Li<sub>2</sub>CdSiO<sub>4</sub>(120) (space group Pmn2<sub>1</sub>, orthorhombic) (outermost layer Li, subsurface CdO, O and LiO<sub>2</sub>, from the bulk band edges) was studied in DFT-r2SCAN, where its VBM depth below vacuum equals 6.04 eV.
Within DFT-r2SCAN, Ca<sub>3</sub>Pt<sub>3</sub>Ga (space group Cmcm, orthorhombic) is found to have an elastic shear modulus of 30.5 GPa, an E-modulus of 80.9 GPa, a negative ratio of transverse to axial strain of 0.33, a density of 8.40 g/cc, a bulk modulus of elasticity of 77.0 GPa and an A^U of 0.20.
Within DFT-r2SCAN, ZrTiO4 (space group P1) (remark: signs depend on the cell's orientation) is found to have an ionic contribution to the Pockels coefficient r<sub>22</sub> of -2.73 pm/V, an ionic contribution to the Pockels coefficient r<sub>23</sub> of -2.05 pm/V, an ionic contribution to the Pockels coefficient r<sub>33</sub> of 1.53 pm/V, an ionic contribution to the Pockels coefficient r<sub>43</sub> of -0.84 pm/V, an ionic contribution to the Pockels coefficient r<sub>53</sub> of -0.92 pm/V and an ionic contribution to the Pockels coefficient r<sub>32</sub> of -0.66 pm/V.
Ba2Pd12Sn7 (space group P-3) was studied in DFT-r2SCAN, where its free-carrier plasma frequency equals 2.88 eV, its √⟨v_F²⟩ equals 3.62 ×10⁵ m/s, its ρλ equals 23.3 ×10⁻¹⁶ Ω m², its lowest Drude plasma frequency equals 2.58 eV, its largest intraband plasma frequency equals 3.40 eV and its ρλ product along the best axis equals 17.6 ×10⁻¹⁶ Ω m².